First-principles data

[r²SCAN+rVV10] S3SeSn4 [#2]: magnetic moment per formula unit = 0.00 μB